DFT results

compound; method; interfacial distance [Å]
palladium(001)/baddeleyite-type hafnium oxide (111); r²SCAN+rVV10; 1.58
Pt(111) on InTaO4(−111) (wolframite structure); r²SCAN+rVV10; 1.83
Ir(001) on ZrO2(210) (polar orthorhombic hafnia structure); r²SCAN+rVV10; 1.99
Pt3Sn(111) on C(001) (diamond structure); r²SCAN+rVV10; 1.96
Co(0001) on ScN(001) (rock salt structure); r²SCAN+rVV10; 2.25
cadmium(0001)/tetragonal zirconia-type hafnium oxide (001); r²SCAN+rVV10; 2.68
molybdenum(110)/zinc gallate (001); r²SCAN+rVV10; 1.88
chromium(110)/anatase-type titanium dioxide (001); r²SCAN+rVV10; 1.37
Ti(0001) on NiSi(011) (MnP structure); r²SCAN+rVV10; 1.46
silver(111)/polar orthorhombic hafnia-type zirconia(210); r²SCAN+rVV10; 2.12
Ru(0001) on BaO-ended BaSnO3(001) (cubic perovskite structure); r²SCAN+rVV10; 2.53
Cu(001) on CaMoO4(112) (scheelite structure); r²SCAN+rVV10; 1.44
nickel(001)/lanthanum aluminate (11−20); r²SCAN+rVV10; 1.61
copper(001)/diamond-type carbon(111); r²SCAN+rVV10; 1.95
palladium(111)/yttrium tantalate (−111); r²SCAN+rVV10; 1.99
chromium(110)/N-terminated molybdenum mononitride (11−20); r²SCAN+rVV10; 0.83